Mn3FeGe2 (No. 38) / r²SCAN / unit cell volume: 166.8 Å³ / number of formula units Z: 2 / volume per atom: 13.90 Å³